First-principles data

orthorhombic K3TaS4 [No. 62] | r2SCAN+rVV10 | minimum tantalum–sulfur bond distance d_min 2.27 Å | minimum potassium–sulfur bond distance d_min 3.10 Å